Simulation summary

At the HSE level, hexagonal Cr₂MoVN₄ (P-6m2, hexagonal) shows a unit cell volume (Z = 1) of 68.38 Å³. According to rev-vdW-DF2, As2Te5 (C2/m) has a unit cell volume (Z = 2) of 429.6 Å³. According to PET-MAD-S 1.6 (machine-learned potential), rhombohedral PbGeSi₈ (R3m, rhombohedral) has a unit cell volume (hexagonal axes, 30 atoms) of 664.6 Å³. At the GGA-PBE level, orthorhombic MgCo₄Ni₂Si₆ (Cmmm, orthorhombic) shows a unit cell volume (26 atoms) of 312.3 Å³ and a volume per atom of 12.01 Å³. According to r²SCAN+rVV10, orthorhombic Cu₂Ga₂Te₃S (Fmm2, orthorhombic) has a unit cell volume of 786.2 Å³, a number of formula units Z of 4 and a volume per atom of 24.57 Å³. At the SCAN+rVV10 level, rhombohedral CdZnS₂ (R3m, rhombohedral) shows a unit cell volume (hexagonal axes) of 528.0 Å³ and a number of formula units Z of 6. At the r²SCAN level, Ti2CoPd2Si4 (P-3m1) shows a unit cell volume (Z = 1) of 138.7 Å³. At the revTPSS level, hexagonal TaRuGe (P-6m2, hexagonal) shows a unit cell volume of 45.16 Å³ and a number of formula units Z of 1. At the r²SCAN level, tetragonal LaCuAl₃ (P4/nmm, tetragonal) shows a unit cell volume (Z = 2) of 196.6 Å³ and a volume per atom of 19.66 Å³. According to DFT-LDA, PdAu4Cu3Sn4 (C2/m) has a unit cell volume of 418.2 Å³ and a number of atoms in the cell of 24. At the GGA-PBEsol level, CsCl-type RhIn (Pm-3m) shows a unit cell volume of 32.32 Å³ and a number of atoms in the cell of 2. At the r²SCAN+rVV10 level, cubic Cs₂HgNiBr₆ (Fm-3m, cubic) shows a unit cell volume (40 atoms) of 1225 Å³.